First-principles data

Q: What does r2SCAN+rVV10 give for Ca1 Ga2 Sb2 (R-3m)?
A: The Drude plasma frequency is 1.04 eV, the RMS Fermi velocity is 5.49 ×10⁵ m/s, the product of resistivity and mean free path is 256 ×10⁻¹⁶ Ω m², the plasma frequency along the direction where it is lowest is 0.93 eV, the max. plasma freq. is 1.23 eV and the ρλ along the most favorable axis is 198 ×10⁻¹⁶ Ω m².

Q: What does DFT (r2SCAN) give for NiPd2Ge4 (R-3m)?
A: The Drude plasma frequency is 6.23 eV, the RMS Fermi velocity is 8.53 ×10⁵ m/s, the product of resistivity and mean free path is 11.1 ×10⁻¹⁶ Ω m², the plasma frequency along the direction where it is lowest is 4.30 eV, the max. plasma freq. is 7.00 eV and the ρλ along the most favorable axis is 8.84 ×10⁻¹⁶ Ω m².

Task: estimate the DFT (r2SCAN) result for Ag1 Pt4 (I4/mmm).
Answer: Drude plasma frequency 5.93 eV, RMS Fermi velocity 4.27 ×10⁵ m/s, product of resistivity and mean free path 7.42 ×10⁻¹⁶ Ω m², plasma frequency along the direction where it is lowest 4.65 eV, max. plasma freq. 6.47 eV and ρλ along the most favorable axis 6.13 ×10⁻¹⁶ Ω m²

Q: What does DFT (r2SCAN) give for Sc2FeIr5B2 (P4/mbm)?
A: The Drude plasma frequency is 2.31 eV, the RMS Fermi velocity is 3.38 ×10⁵ m/s, the product of resistivity and mean free path is 33.2 ×10⁻¹⁶ Ω m², the plasma frequency along the direction where it is lowest is 1.94 eV, the max. plasma freq. is 2.92 eV and the ρλ along the most favorable axis is 19.6 ×10⁻¹⁶ Ω m².

Q: What does DFT (r2SCAN) give for B15 Ir12 Zr4 (P-1)?
A: The Drude plasma frequency is 1.73 eV, the RMS Fermi velocity is 2.72 ×10⁵ m/s, the product of resistivity and mean free path is 49.6 ×10⁻¹⁶ Ω m², the plasma frequency along the direction where it is lowest is 1.06 eV, the max. plasma freq. is 2.39 eV and the ρλ along the most favorable axis is 29.7 ×10⁻¹⁶ Ω m².

Q: What does DFT (r2SCAN) give for As1 Hf1 Sb1 Ti1 (P6_3mc)?
A: The Drude plasma frequency is 2.26 eV, the RMS Fermi velocity is 3.51 ×10⁵ m/s, the product of resistivity and mean free path is 36.7 ×10⁻¹⁶ Ω m², the plasma frequency along the direction where it is lowest is 1.99 eV, the max. plasma freq. is 2.38 eV and the ρλ along the most favorable axis is 32.8 ×10⁻¹⁶ Ω m².

Task: estimate the DFT (r2SCAN) result for Al1 Pd1 Y2 (P4/mmm).
Answer: Drude plasma frequency 4.23 eV, RMS Fermi velocity 5.51 ×10⁵ m/s, product of resistivity and mean free path 16.0 ×10⁻¹⁶ Ω m², plasma frequency along the direction where it is lowest 4.12 eV, max. plasma freq. 4.45 eV and ρλ along the most favorable axis 14.5 ×10⁻¹⁶ Ω m²

Task: estimate the DFT (r2SCAN) result for Ga3 Ti1 Zr4 (Pmm2).
Answer: Drude plasma frequency 2.97 eV, RMS Fermi velocity 2.85 ×10⁵ m/s, product of resistivity and mean free path 16.9 ×10⁻¹⁶ Ω m², plasma frequency along the direction where it is lowest 1.73 eV, max. plasma freq. 3.66 eV and ρλ along the most favorable axis 11.6 ×10⁻¹⁶ Ω m²

Task: estimate the DFT (r2SCAN) result for N1 Ni2 Zr6 (C2/m).
Answer: Drude plasma frequency 2.83 eV, RMS Fermi velocity 2.76 ×10⁵ m/s, product of resistivity and mean free path 18.1 ×10⁻¹⁶ Ω m², plasma frequency along the direction where it is lowest 2.08 eV, max. plasma freq. 3.47 eV and ρλ along the most favorable axis 12.8 ×10⁻¹⁶ Ω m²

Task: estimate the DFT (r2SCAN) result for B2 Ni2 Sc1 (I4/mmm).
Answer: Drude plasma frequency 4.33 eV, RMS Fermi velocity 3.50 ×10⁵ m/s, product of resistivity and mean free path 10.5 ×10⁻¹⁶ Ω m², plasma frequency along the direction where it is lowest 3.87 eV, max. plasma freq. 5.12 eV and ρλ along the most favorable axis 8.69 ×10⁻¹⁶ Ω m²

Task: estimate the DFT (r2SCAN) result for MgAg4 (C2/m).
Answer: Drude plasma frequency 8.17 eV, RMS Fermi velocity 12.8 ×10⁵ m/s, product of resistivity and mean free path 9.71 ×10⁻¹⁶ Ω m², plasma frequency along the direction where it is lowest 7.87 eV, max. plasma freq. 8.64 eV and ρλ along the most favorable axis 8.81 ×10⁻¹⁶ Ω m²

Q: What does DFT (r2SCAN) give for Au2 Ni1 Zn3 Zr3 (P-62m)?
A: The Drude plasma frequency is 3.06 eV, the RMS Fermi velocity is 2.74 ×10⁵ m/s, the product of resistivity and mean free path is 16.0 ×10⁻¹⁶ Ω m², the plasma frequency along the direction where it is lowest is 1.66 eV, the max. plasma freq. is 4.75 eV and the ρλ along the most favorable axis is 7.17 ×10⁻¹⁶ Ω m².

Task: estimate the DFT (r2SCAN) result for Ca2 Ge1 Zn5 (Cmcm).
Answer: Drude plasma frequency 3.72 eV, RMS Fermi velocity 4.53 ×10⁵ m/s, product of resistivity and mean free path 17.2 ×10⁻¹⁶ Ω m², plasma frequency along the direction where it is lowest 3.10 eV, max. plasma freq. 4.19 eV and ρλ along the most favorable axis 14.8 ×10⁻¹⁶ Ω m²

Task: estimate the DFT (r2SCAN) result for Al1 Co1 Nb1 (Amm2).
Answer: Drude plasma frequency 1.40 eV, RMS Fermi velocity 1.19 ×10⁵ m/s, product of resistivity and mean free path 32.4 ×10⁻¹⁶ Ω m², plasma frequency along the direction where it is lowest 1.15 eV, max. plasma freq. 1.68 eV and ρλ along the most favorable axis 23.6 ×10⁻¹⁶ Ω m²

Task: estimate the DFT (r2SCAN) result for Au3 Pd2 Sn8 (P2/m).
Answer: Drude plasma frequency 5.17 eV, RMS Fermi velocity 7.97 ×10⁵ m/s, product of resistivity and mean free path 15.6 ×10⁻¹⁶ Ω m², plasma frequency along the direction where it is lowest 4.20 eV, max. plasma freq. 6.16 eV and ρλ along the most favorable axis 11.0 ×10⁻¹⁶ Ω m²

Task: estimate the DFT (r2SCAN) result for Mn8 N1 (I4/mmm).
Answer: Drude plasma frequency 3.27 eV, RMS Fermi velocity 3.04 ×10⁵ m/s, product of resistivity and mean free path 15.3 ×10⁻¹⁶ Ω m², plasma frequency along the direction where it is lowest 3.26 eV, max. plasma freq. 3.27 eV and ρλ along the most favorable axis 15.1 ×10⁻¹⁶ Ω m²

Task: estimate the DFT (r2SCAN) result for Ce2 Co1 In8 (P4/mmm).
Answer: Drude plasma frequency 3.02 eV, RMS Fermi velocity 4.13 ×10⁵ m/s, product of resistivity and mean free path 24.2 ×10⁻¹⁶ Ω m², plasma frequency along the direction where it is lowest 2.22 eV, max. plasma freq. 3.34 eV and ρλ along the most favorable axis 20.4 ×10⁻¹⁶ Ω m²

Task: estimate the DFT (r2SCAN) result for Ni1 P1 Zr2 (P2_1/m).
Answer: Drude plasma frequency 3.05 eV, RMS Fermi velocity 3.22 ×10⁵ m/s, product of resistivity and mean free path 18.5 ×10⁻¹⁶ Ω m², plasma frequency along the direction where it is lowest 1.94 eV, max. plasma freq. 4.18 eV and ρλ along the most favorable axis 10.8 ×10⁻¹⁶ Ω m²

Task: estimate the DFT (r2SCAN) result for Ce1 H2 Pb1 Rh1 (P6_3/mmc).
Answer: Drude plasma frequency 3.19 eV, RMS Fermi velocity 2.94 ×10⁵ m/s, product of resistivity and mean free path 15.6 ×10⁻¹⁶ Ω m², plasma frequency along the direction where it is lowest 2.63 eV, max. plasma freq. 4.09 eV and ρλ along the most favorable axis 9.25 ×10⁻¹⁶ Ω m²

Q: What does DFT (r2SCAN) give for Cu1 Ga2 Ni1 (Pnma)?
A: The Drude plasma frequency is 5.47 eV, the RMS Fermi velocity is 7.64 ×10⁵ m/s, the product of resistivity and mean free path is 13.6 ×10⁻¹⁶ Ω m², the plasma frequency along the direction where it is lowest is 4.28 eV, the max. plasma freq. is 7.29 eV and the ρλ along the most favorable axis is 8.69 ×10⁻¹⁶ Ω m².

Task: estimate the DFT (r2SCAN) result for C2 La6 N1 O2 (C2/m).
Answer: Drude plasma frequency 3.17 eV, RMS Fermi velocity 4.95 ×10⁵ m/s, product of resistivity and mean free path 25.0 ×10⁻¹⁶ Ω m², plasma frequency along the direction where it is lowest 2.85 eV, max. plasma freq. 3.35 eV and ρλ along the most favorable axis 22.2 ×10⁻¹⁶ Ω m²

Q: What does DFT (r2SCAN) give for Sb8 Ti5 (I4_122)?
A: The Drude plasma frequency is 2.18 eV, the RMS Fermi velocity is 3.02 ×10⁵ m/s, the product of resistivity and mean free path is 34.1 ×10⁻¹⁶ Ω m², the plasma frequency along the direction where it is lowest is 1.08 eV, the max. plasma freq. is 2.56 eV and the ρλ along the most favorable axis is 25.2 ×10⁻¹⁶ Ω m².

Q: What does DFT (r2SCAN) give for In3 Nb12 Pt1 (Pmmm)?
A: The Drude plasma frequency is 2.63 eV, the RMS Fermi velocity is 2.02 ×10⁵ m/s, the product of resistivity and mean free path is 16.2 ×10⁻¹⁶ Ω m², the plasma frequency along the direction where it is lowest is 2.04 eV, the max. plasma freq. is 3.18 eV and the ρλ along the most favorable axis is 12.0 ×10⁻¹⁶ Ω m².

Task: estimate the r2SCAN+rVV10 result for Sr2Cu (C2/m).
Answer: Drude plasma frequency 2.81 eV, RMS Fermi velocity 4.26 ×10⁵ m/s, product of resistivity and mean free path 28.6 ×10⁻¹⁶ Ω m², plasma frequency along the direction where it is lowest 2.65 eV, max. plasma freq. 3.10 eV and ρλ along the most favorable axis 24.7 ×10⁻¹⁶ Ω m²